First-principles data

compound & space group & case & method & remark & result \\
\hline
rutile tin dioxide & - & Cl interstitial migration, q=-1 & RPA+ on r2SCAN's orbitals & this method missed its lab check & migration barrier (along [0 0 1]) 0.17 eV \\
Li2CuHgCl6 & P1 & - & hybrid DFT (HSE06) & - & sizes of the largest moments within atomic spheres (Cu) 0.65 μB \\
barium triselenide & P-42_1m, No. 113 & - & DFT (PBEsol) & without LO-TO splitting & highest zone-center phonon frequency 242 cm-1 \\
orthorhombic WTe2(001)/tetragonal HfGeO4(112) stack & - & - & r2SCAN+rVV10 & this method failed a lab check: work of separation & work of separation 0.45 J/m² \\